Simulation summary

- La3Zn4Si2 (C2/m): DFT (r2SCAN) unit cell volume 411.8 Å³, number of atoms in the cell 18